CaTiVO5 (C2/c)
functional: HSE
theoretical direct gap Eg^dir: 1.85 eV